DFT results

Compound  Symmetry  System  Theory  Result
La₃Mo₄O₁₂  P1  -  r²SCAN+U  modulus of elasticity in shear 66 GPa; E-modulus 176 GPa
YRh₆Ge₄  P6̄m2  -  r²SCAN  minimum Rh–Ge interatomic distance 2.45 angstrom; minimum Y–Ge interatomic distance 3.10 angstrom
La3AuGa2  P4/mmm  -2.25% biaxial strain in the (001) plane  r²SCAN  lattice constant a 3.616 angstrom; c lattice constant 12.11 angstrom; calculated density 7.895 g/cm³; mean nearest-neighbour distance 3.244 angstrom; shortest Ga–X distance (X in the first shell) 3.229 angstrom; longest Ga–X distance (X = first-shell neighbor) 3.289 angstrom
Pt₂RhSi  C2/m  -  r²SCAN  real relative permittivity (n² − k²) at 633 nm 2.7; absorptive part ε2 of the complex permittivity for 633 nm light 28
Dy2Te5O13  P-1  -  r²SCAN+rVV10  stiffness matrix element C11 150 GPa; stiffness matrix element C12 24.3 GPa; stiffness matrix element C13 16.4 GPa; stiffness matrix element C22 100 GPa; stiffness matrix element C23 17.6 GPa; stiffness matrix element C33 81.9 GPa
PdCu₄  I4/m  uniaxial strain ε = +1.5% along [001]  MEAM (force field)  lowest zone-center optical phonon frequency (negative if imaginary) 155.0 cm^-1
ZrSiC₂  P3m1  at a pressure of 2.5 GPa  PET-OMat-S+D3(BJ) (machine-learned potential)  average volume per atom 13.0 Å³ per atom
hafnium dioxide  Pca2₁  interstitial C atom (Cᵢ)  r²SCAN with HSE06 band edges  zero-phonon line energy E_ZPL for capture of a hole by the defect with charge +1 3.06 eV; dFC (hole capture, initial charge state +1) 1.57 eV; mean phonon energy Eph for capture of a hole by the +1 charge state 77 meV; Huang–Rhys factor (lower bound) for hole capture in the +1 charge state 20.3; classical barrier for nonradiative hole capture in charge state +1 0.35 eV; peak emission energy Eem for hole capture at charge +1 (if radiative) 1.49 eV
MgMnPt₂O₆  R3  -  r²SCAN+U  formation energy -1.46 eV atom⁻¹
Y₂CoNi₄Si₃  P4̄m2  at a pressure of 2 GPa  PBEsol+DMFT  largest persistent d-electron local moment in the paramagnet 1.041 μB; instantaneous d-shell moment (maximum over sites) 1.651 μB; quasiparticle mass enhancement factor m*/mb 2.063
RhIr₃  I4/mmm  -  r²SCAN  magnetic moment per atom 0.00 Bohr magnetons per atom
LaScTeO6  P312  temperature: 300, grain: 20  r²SCAN  maximum directional lattice thermal conductivity at 300 K from the Boltzmann transport equation with r2SCAN 6.61 W/m·K; average lattice thermal conductivity κL at 300 K without isotope scattering (Boltzmann transport equation, r2SCAN) 6.35 W/m·K; 4ph scattering rate Γ_4ph normalised by the total rate for heat-carrying modes at 300 K (BTE with r2SCAN force constants) 4.5 %; r2SCAN BTE mean free path Λ50 at 50% thermal conductivity accumulation at 300 K 27.5 nm; κ_lat along the a axis at 300 K from the phonon Boltzmann equation in r2SCAN 6.61 W/m·K; BTE-calculated b-direction phonon thermal conductivity κph at 300 K in r2SCAN 6.61 W/m·K